When HgCdSeTe (space group P3m1) is calculated with DFT (r2SCAN), the cell volume is 258.3 Å³ and the number of formula units Z is 2. When TlTbCdCl6 (space group P-31c) is calculated with r²SCAN+rVV10, the volume of the conventional unit cell is 545.9 Å³ and the number of formula units Z is 2.